Simulation summary

DD-r2SCANH with spin-orbit coupling predicts that BiNbO4 [Pnna] has a DD-r²SCANH direct–fundamental gap difference E_g,dir − E_g of 0.09 eV.

r2SCAN+rVV10 predicts that AgCuBr2 [No. 129] has a calculated direct band gap of 0.53 eV.

r2SCAN+rVV10 gives sodium peroxide (Na2O2) [No. 136] a net spin moment of 0.00 μB/atom.

r²SCAN predicts that ScVB4 [Immm] has a calculated energy gap of 0.00 eV.

derived from r2SCAN and from Eliashberg theory (on PBEsol's linear response) predicts that AuCu3-type YSn3 [Pm-3m] has a B_c(0 K) of 55 mT.

GFN1-xTB (tight binding) predicts that zinc-blende CuCl [F-43m] (+4.5% uniaxial strain along [110]) has a lowest zone-center optical phonon frequency (negative if imaginary) of 206.6 cm⁻¹.

r²SCAN predicts that HeV10Si4 [No. 97] (spin-unpolarized) has a mass per unit volume of 5.16 g/cm^3, a cohesive energy E_c of 4.44 eV atom⁻¹ and a density of states at the Fermi energy of 0.738 per eV per atom.

r²SCAN predicts that cubic Laves phase SrIr2 has a cell volume per atom of 19.0 Å3/atom.

r²SCAN gives MgAg2Zn [No. 225] a mass per unit volume of 7.66 g/cm^3, an energy relative to the most stable decomposition products of 4 meV/atom, a cohesive energy E_c of 2.36 eV atom⁻¹ and a density of states at the Fermi energy of 0.25 per eV per atom.

r2SCAN+rVV10 gives montebrasite (LiAl(PO4)(OH)) a mass per unit volume of 3.05 g/cm^3, an energy relative to the most stable decomposition products of -27 meV/atom and a cohesive energy E_c of 5.43 eV atom⁻¹. Experimentally, it has a density of 3 g/cm³ (montebrasite, calculated from X-ray cell).

GGA-PBE gives zinc silicon nitride (ZnSiN2) [No. 160] (remark: without LO-TO splitting) an ω_max(Γ) of 985 cm⁻¹.

GGA-PBEsol predicts that GaAlN2 [No. 160] (remark: without LO-TO splitting) has an ω_max(Γ) of 707 cm⁻¹.

GGA-PBE gives an antimony-for-sulfur substitution (Sb_S) in galena (lead sulfide) [No. 225] (1 out of 16) a calculated E_gap (HOMO-LUMO) of 0.000 eV.

r2SCAN+rVV10 with independent particles and HSE06's gap, at 589 nm predicts that Rb6Zn2O5 [No. 12] has a birefringence Δn at 589 nm for a photon energy below the direct gap of 0.106 and a n at 589 nm (for ħω < direct E_g) of 1.80.

r2SCAN+rVV10 predicts that BaAg4Te3 [No. 123] has a mass per unit volume of 7.28 g/cm^3, an energy relative to the most stable decomposition products of 47 meV/atom and a cohesive energy E_c of 3.36 eV atom⁻¹.

rVV10 gives a sheet of 1T-chromium ditelluride (4 layers thick) an energy of cleavage of 0.63 J/m^2.